Calculated properties

Ti4MoCo3 [P4/mmm] by r2SCAN → volume of the unit cell (8 atoms) 111.7 Å³, volume per atom 13.96 Å³
PdPtSi [#119] by MACE-MPA-0 (machine-learned potential) (remark: doubtful) → volume of the unit cell (Z = 2) 93.79 Å³
SnPd2Ag3 [#5] by rev-vdW-DF2 → volume of the unit cell (Z = 2) 210.8 Å³
V2CP MAX phase by MACE-MPA-0 (machine-learned potential) → volume of the unit cell 87.02 Å³, number of formula units Z 2
Cs2HI3Cl2 [#12] by vdW-DF-cx → volume of the unit cell 597.9 Å³, number of formula units Z 2
WV [#38] by PBEsol → volume of the unit cell 229.4 Å³, number of formula units Z 8
SnAgCuY2 [#38] by LDA → volume of the unit cell 210.8 Å³, number of atoms in the cell 10, volume per atom 21.08 Å³
Pd7Se6 [#123] by r2SCAN → volume of the unit cell (Z = 5) 1234 Å³
Sr3Pd4As4 [Pmmm] by r2SCAN+rVV10 → volume of the unit cell (11 atoms) 234.9 Å³
BiLiCs2Br6 [#123] by PET-OMat-S (machine-learned potential) → volume of the unit cell (10 atoms) 391.0 Å³
SnAg2Au [#187] by PBE → volume of the unit cell 80.93 Å³, number of formula units Z 1, volume per atom 20.23 Å³
CuGaSe2 [P-4m2] by r2SCAN+rVV10 → volume of the unit cell 86.00 Å³, number of formula units Z 1, volume per atom 21.50 Å³
AuNi2La2 [#65] by r2SCAN → volume of the unit cell 214.2 Å³, number of atoms in the cell 10, volume per atom 21.42 Å³
Ti3Se5 [#15] by WC → volume of the unit cell 651.1 Å³, number of formula units Z 4
Cd3Hg2S3Se2 [#160] by HSE06 → volume of the unit cell (hexagonal axes) 812.8 Å³, number of formula units Z 3
Ga4Zn3CuBa16N16 [#2] by optB86b-vdW → volume of the unit cell 883.6 Å³, number of formula units Z 1, volume per atom 22.09 Å³
NbCsBr3Cl3 [#160] by HSEsol → volume of the unit cell (hexagonal axes) 872.2 Å³, number of formula units Z 3, volume per atom 36.34 Å³
BiMgO3 [#148] by r2SCAN → volume of the unit cell (hexagonal axes, Z = 6) 404.0 Å³
CoTa7 [#200] by PBEsol → volume of the unit cell 135.8 Å³, number of formula units Z 1
LiK2Sb [#216] by r2SCAN → volume of the unit cell 484.8 Å³, number of formula units Z 4
Hf3P [#86] by r2SCAN → volume of the unit cell 603.5 Å³, number of atoms in the cell 32, volume per atom 18.86 Å³
BaSbTe2 [P4/mmm] by PBEsol → volume of the unit cell (4 atoms) 123.4 Å³
Sr2SiO4 [#139] by SevenNet-l3i5 (machine-learned potential) → volume of the unit cell (Z = 2) 173.1 Å³, volume per atom 12.36 Å³
Ni2La2SiP [#187] by HISS → volume of the unit cell (Z = 1) 118.4 Å³
TiUO5 [#57] by HSE06+D3 → volume of the unit cell 361.8 Å³, number of atoms in the cell 28
CuRuZr3 [#63] by r2SCAN → volume of the unit cell 370.2 Å³, number of atoms in the cell 20
Ga2Pt2SrBa [#164] by r2SCAN+SOC → volume of the unit cell (6 atoms) 152.2 Å³
MnKCsF2Cl4 [#119] by r2SCAN+rVV10 → volume of the unit cell (Z = 2) 441.8 Å³, volume per atom 24.54 Å³
MnCuOSe [#59] by r2SCAN+rVV10 → volume of the unit cell 118.0 Å³, number of atoms in the cell 8, volume per atom 14.75 Å³
Mg4CaSr [#186] by PBEsol → volume of the unit cell 348.0 Å³, number of formula units Z 2, volume per atom 29.00 Å³
wurtzite CdS [P63mc] by r2SCAN+rVV10 → volume of the unit cell 100.2 Å³, number of atoms in the cell 4, volume per atom 25.04 Å³
MgTe7 [#5] by r2SCAN → volume of the unit cell 576.5 Å³, number of atoms in the cell 16, volume per atom 36.03 Å³